DFT results

At the r2SCAN shifted to the HSE06 gap level, Pb2S6ScU (space group P21/c) shows a n(589 nm) at 16° from the a axis of 3.35, a refractive index n for 589 nm light polarised at 50° to the c axis of 3.38 and a refractive index along the b axis at 589 nm of 3.50.

At the HSE06 level, the (1 1 -1) Ag2Ga2STe3 surface (space group C2) (GaTe-terminated, with Te beneath, from the bulk band edges) shows a surface electron affinity of 4.18 eV.

At the r²SCAN level, TiIr6Ga5 (space group Immm) shows an EFG V_zz (Ti) of -1.00 ×10²¹ V/m², a η of the EFG at Ti of 0.62, an abs(C_Q) for Ti of 5.95 MHz and a position of the highest-frequency peak in the titanium NQR spectrum of 1.22 MHz.

At the r²SCAN level, AlMnPt6 (space group P4/mmm) shows a site-projected magnetic moment of Mn of 4.08 μB.

According to MACE-MPA-0 (a learned potential that was trained on PBE), at its own relaxed structure and not DFT's, Ir2Lu (space group Fd-3m) has an E_f of -0.84 eV atom⁻¹.

According to r²SCAN, CuTiSn (space group P63mc) has a volume per atom of 16.8 Å3/atom.

According to GGA-PBEsol, LuS2 (space group P21/c) has a volume per atom of 18.4 Å3/atom.

At the r²SCAN level, a Nb-on-Si substitution in amorphous N0.5714Si0.4286 (site-averaged, E_F at the VBM, referenced to bcc Nb and elemental Si) (remark: the same calculation in HSE06 failed its lab check in oxides; a learned potential made the glass) shows a ΔH_f of the defect, charge state +1 of 0.19 eV, a ΔH_f of the defect, charge state 0 of 1.59 eV and a ΔH_f of the defect, charge state -1 of 3.58 eV.

According to r2SCAN+rVV10, amorphous Si0.93Al0.07OxNy (N/(N+O) = 0.48) (remark: a learned potential made the glass) has a 300 K min. thermal conductivity (Cahill-Pohl) of 1.4 W/(m·K), a Cahill-Pohl minimum thermal conductivity at high temperature of 1.9 W/(m·K), a longitudinal acoustic velocity of 8.20 km s⁻¹ and a transverse sound velocity of 4.76 km s⁻¹.

According to r²SCAN, PtCrRhO6 (space group P-31c) has a density of states at the Fermi level with spin-orbit coupling of 0.53 per eV per atom and a binding energy per atom relative to free atoms (SOC included) of 4.62 eV atom⁻¹.

According to r2SCAN+rVV10, AuSrTe3Y (space group Cmcm) has an EFG V_zz (Sr) of -1.92 ×10²¹ V/m², a η of the EFG at Sr of 0.02, an abs(C_Q) for Sr of 14.1 MHz, a position of the highest-frequency peak in the strontium NQR spectrum of 2.35 MHz, an EFG V_zz (Y) of 2.34 ×10²¹ V/m² and a η of the EFG at Y of 0.98.

At the r2SCAN+U level, CaLaMn2O6 (space group P21/m) shows a magnetization of 0.72 T and a spin polarization of the density of states at the Fermi level of 100 %.

At the r²SCAN level, CaCuScSeTe2 (space group Cmcm) shows a Cu 3d orbital occupancy per atom of 9.8, a Cu 3d-band center vs. VBM (occupied states) of -2.46 eV, a Sc 3d orbital occupancy per atom of 1.7, a Sc 3d-band center vs. VBM (occupied states) of -2.77 eV, a Te 5s orbital occupancy per atom of 1.8 and a Te 5s-band center vs. VBM (occupied states) of -11.27 eV.

According to r²SCAN, Sc5Si2Bi (space group I4/mcm) has a ρλ along the worst axis of 34.8 ×10⁻¹⁶ Ω m² and a charge-current spin polarization P_j of 16 %.

According to r2SCAN+rVV10, Cl7KPu2 (space group Cmmm) has a Pu-projected spin moment magnitude from a calculation with spin-orbit coupling of 4.52 μB.

At the r²SCAN level, Ag5Eu (space group F-43m) shows a DOS near E_F (about ±0.2 eV) of 0.761 states/eV per atom, a spin polarisation in the vicinity of the Fermi level of 54.35 % and a largest on-site spin moment of 6.539 μB.